Simulation summary

CaBi2O6 [P-31m] | r2SCAN | κ_ph,a (300 K, r2SCAN BTE) 8.25 W/(m·K) | BTE-calculated b-direction phonon thermal conductivity κ_ph at 300 K in r2SCAN 8.25 W/(m·K) | c-axis lattice thermal conductivity at 300 K from the Boltzmann transport equation with r2SCAN 3.74 W/(m·K) | thermal-conductivity-weighted median phonon mean free path at 300 K from r2SCAN BTE calculations 35.4 nm | isotopically pure average lattice thermal conductivity at 300 K (r2SCAN, BTE) 6.77 W/(m·K) | τ_4ph⁻¹/τ_tot⁻¹ for heat-carrying modes (r2SCAN-BTE, T = 300 K) 4.3 %
Sc2SeS2 [Immm] | r²SCAN+rVV10 | κ_ph,a (300 K, r2SCAN BTE) 13.30 W/(m·K) | BTE-calculated b-direction phonon thermal conductivity κ_ph at 300 K in r2SCAN 10.28 W/(m·K) | c-axis lattice thermal conductivity at 300 K from the Boltzmann transport equation with r2SCAN 7.11 W/(m·K) | thermal-conductivity-weighted median phonon mean free path at 300 K from r2SCAN BTE calculations 32.6 nm | isotopically pure average lattice thermal conductivity at 300 K (r2SCAN, BTE) 10.38 W/(m·K) | τ_4ph⁻¹/τ_tot⁻¹ for heat-carrying modes (r2SCAN-BTE, T = 300 K) 15.3 %